Crystal & Space group & Case & Functional & Remark & Result & experiment \\
\hline
YbCu4Cd & F-43m & - & r²SCAN & - & electronic density of states at the Fermi level N(E$_{F}$) 0.72 per eV per atom & - \\
tetragonal distrontium iridium tetroxide & I4/mmm & - & r²SCAN & - & calculated energy band gap 0.00 eV & Sr2IrO4 (I41/acd): band gap 0.62 eV (approximate value) \\
tetragonal Pd$_{2}$AuZn$_{3}$ & P4/mmm & under biaxial strain of +0.5% in the (001) plane & r²SCAN & - & a 2.965 Å; lattice constant c 9.929 Å; volumetric mass density 11.53 g/cc; average nearest-neighbor distance ⟨d$_{NN}$⟩ 2.653 Å; d$_{min}$(Au–first shell) 2.747 Å; largest Au–ligand distance in the first coordination shell 2.965 Å & - \\
Sc2Se3 & R-3m & at 300 K & r2SCAN+rVV10 & - & median speed of the phonons responsible for heat conduction along the hardest heat-flow direction 1.6 km s⁻¹; median relaxation time τ of the heat carriers in the most thermally resistive direction 58 ps & - \\
tetragonal CoGaWO$_{6}$ & P4$_{2}$nm & - & r2SCAN+U & - & Pugh ratio (K/G) 2.00; v$_{l}$ 7.30 km s⁻¹; shear sound velocity 4.00 km s⁻¹; mean acoustic wave velocity 4.46 km s⁻¹; Debye temperature T$_{D}$ 617 K; minimum lattice contribution to the thermal conductivity 1.8 W/mK & - \\
Ni23RuO24 & C2/m & - & r2SCAN+U & - & maximum on-site magnetic moment 1.66 μ_B; magnetization 0.05 T; ferromagnetic stabilization energy relative to the lowest competing magnetic order -102 meV per magnetic atom & - \\
cubic La$_{4}$AgIn$_{12}$ & Im$\bar{3}$m & - & r²SCAN & - & cell volume per atom 26.5 A^3/atom & - \\
tetragonal Ti$_{5}$Si$_{2}$P & I4/mcm & - & r²SCAN & - & ρλ figure of merit along the worst transport axis 18.7 ×10⁻¹⁶ Ω m² & - \\
YSc$_{0.25}$In$_{0.75}$O$_{3}$/KTaO$_{3}$ heterojunction grown on SrTiO$_{3}$(001) & - & - & a dielectric-dependent hybrid + spin-orbit coupling & this method failed a lab check: barrier for electrons & conduction-band edge of KTaO$_{3}$ above that of YSc$_{0.25}$In$_{0.75}$O$_{3}$ -2.020 eV & - \\
orthorhombic La$_{2}$RuPtAl$_{2}$ & Pmc2$_{1}$ & (011) slab & RPBE & - & adsorption energy of intact N$_{2}$ (RPBE) -0.56 eV & - \\
trigonal Cs$_{6}$OTe$_{2}$ & P$\bar{3}$m1 & - & GGA-PBEsol & - & orientationally averaged electronic relative permittivity ε$_{r}$,∞ 4.660; average lattice thermal conductivity at 300 K 0.292 W/mK; κ$_{ph}$(300 K) perpendicular to the c axis 0.316 W/mK; lattice thermal conductivity in the c direction at 300 K 0.246 W/mK; isotropic average of the lattice thermal conductivity tensor at 300 K in the absence of isotopic disorder 0.293 W/mK; static refractive index n(0) averaged over directions 2.159 & - \\
monoclinic Ba$_{4}$Rh$_{2}$Ag$_{5}$ & P2/m & - & r²SCAN & - & V$_{zz}$(Rh) -5.76 ×10²¹ V/m²; η of the EFG at Rh 0.44 & - \\